Simulation summary

r²SCAN predicts that MgZrPd4Zn2 (#123) has a width of the hyperbolic region of 0.00 eV and an average interband contribution to Im(ε) in the 800–2500 nm range of 24.